Calculated properties

- Sr2ScO3Cl (P4/nmm, No. 129), -3% uniaxial strain along [110]: PBEsol E(ε) − E(0) 7.803 meV/atom, uniaxial stress (tension positive) -5.125 GPa
- MnFe2Pt2Pd5 (P4mm), -0.8% biaxial strain in the (001) plane: SevenNet-0 (machine-learned potential) E(ε) − E(0) 0.555 meV/atom, mean in-plane stress σ_∥ (positive = tensile) -0.830 GPa
- Föppl-structure dilithium peroxide, +2% biaxial strain in the (11-20) plane: PBEsol E(ε) − E(0) 3.242 meV/atom, mean in-plane stress σ_∥ (positive = tensile) 3.100 GPa
- Ca4Sb2S (I-42d, No. 122), +1% biaxial strain in the (001) plane, other dimensions held: SevenNet-0 (machine-learned potential) E(ε) − E(0) 1.592 meV/atom, mean in-plane stress σ_∥ (positive = tensile) 0.854 GPa
- CsK4H5 (C2/m), -1% biaxial strain in the (001) plane: r2SCAN E(ε) − E(0) 0.450 meV/atom, mean in-plane stress σ_∥ (positive = tensile) -0.300 GPa
- InGa2Al3As6 (P3m1, No. 156), +3% biaxial strain in the (0001) plane: PBEsol+D3(BJ) E(ε) − E(0) 19.51 meV/atom, mean in-plane stress σ_∥ (positive = tensile) 4.336 GPa
- CdHgZn2Te4 (Cm, No. 8), +1% biaxial strain in the (001) plane: Stillinger-Weber (force field) E(ε) − E(0) 1.385 meV/atom, mean in-plane stress σ_∥ (positive = tensile) 0.710 GPa
- Fe2Co9Pd (P3m1), +1% uniaxial strain along [0001]: MACE-MPA-0 (machine-learned potential) E(ε) − E(0) 1.005 meV/atom, uniaxial stress (tension positive) 2.741 GPa
- 2H-carborundum (P6_3mc, No. 186), -1.2% uniaxial strain along [1-100]: SevenNet-l3i5 (machine-learned potential) E(ε) − E(0) 1.540 meV/atom, uniaxial stress (tension positive) -3.908 GPa
- In3GaAl2N6 (P3m1, No. 156), -2.4% biaxial strain in the (0001) plane: AM05 E(ε) − E(0) 15.48 meV/atom, mean in-plane stress σ_∥ (positive = tensile) -8.040 GPa
- Ba2Tl2O5 (Ima2, No. 46), +2.4% biaxial strain in the (001) plane: PET-MAD-S 1.6 (machine-learned potential) E(ε) − E(0) 8.678 meV/atom, mean in-plane stress σ_∥ (positive = tensile) 3.123 GPa
- Si (Ia-3), -3% biaxial strain in the (001) plane, other dimensions held: r2SCAN E(ε) − E(0) 25.79 meV/atom, mean in-plane stress σ_∥ (positive = tensile) -7.794 GPa
- scheelite-type lutetium vanadate (I4_1/a, No. 88), +0.5% biaxial strain in the (110) plane: PBEsol E(ε) − E(0) 0.393 meV/atom, mean in-plane stress σ_∥ (positive = tensile) 1.129 GPa
- ordered Sc0.5In0.5N (R-3m, No. 166), +0.75% biaxial strain in the (0001) plane: r2SCAN E(ε) − E(0) 1.718 meV/atom, mean in-plane stress σ_∥ (positive = tensile) 3.338 GPa
- ordered Mg0.25Zn0.75Te (P-43m, No. 215), -1.5% biaxial strain in the (110) plane: LDA E(ε) − E(0) 3.232 meV/atom, mean in-plane stress σ_∥ (positive = tensile) -1.183 GPa